[GGA-PBEsol] ZrWC (P3m1): unit cell volume (3 atoms) = 42.40 Å³
[GGA-PBEsol] Ba2MgAg3Sn4 (P-4m2): unit cell volume = 262.4 Å³, number of formula units Z = 1, volume per atom = 26.24 Å³
[r2SCAN meta-GGA] WMo2Ge6 (Fmmm): unit cell volume = 541.9 Å³, number of formula units Z = 4, volume per atom = 15.05 Å³
[PET-OMAD-S (machine-learned potential)] SrCaCu4Al6 (P6/mmm): unit cell volume = 206.3 Å³, number of atoms in the cell = 12